## ordered MnTe0.5S0.5(111) (Pmn2_1, #31)
r²SCAN+rVV10 results
surface energy: 0.57 J/m²

## YAu2In2 (Pmmn, #59)
r²SCAN results
unscreened plasma energy of free electrons: 4.36 eV
least unscreened plasma energy over polarisations: 2.35 eV
lowest plasmon: 11.61 eV
plasmonic quality −ε1/ε2 at 633 nm: 0.25
sunlight absorbed by an opaque piece: 36 %
daylight through a 10 nm film: 20 %

## Mg2Ga2Sn3 (P-1, #2)
HSE06 results
formation energy: 0.02 eV per atom

## defect chalcopyrite mercury gallium telluride
r²SCAN+rVV10 and r²SCAN results
strongest Raman line: 104 cm-1
strongest Raman line percent of area: 62
strongest Raman line efficiency: 15000 ×10⁻⁹ per cm per sr
total Raman efficiency: 23000 ×10⁻⁹ per cm per sr
mean electronic permittivity: 10.01

## AuAg2Sn2Sb (R-3m, #166)
PET-OMAD-S (machine-learned potential) results
volume: 22.6 Å³ per atom

## YHf2Ir2 (I4/mmm, #139)
r²SCAN results
interband ε2 (0.5 eV): 59
interband ε2 (0.75 eV): 32
interband ε2 (1 eV): 20
interband ε2 (1.25 eV): 21
interband ε2 (1.5 eV): 24
interband ε2 (2 eV): 15

## ordered In0.25Al0.75P (P3m1, #156), +2.25% [0001]/[1-100] shear strain
GFN1-xTB (tight binding) results
energy relative to the unstrained cell: 0.918 meV/atom
shear stress: 0.573 GPa

## BaLa3Te4 (Cmmm, #65)
r²SCAN+rVV10 results
bulk modulus: 52 GPa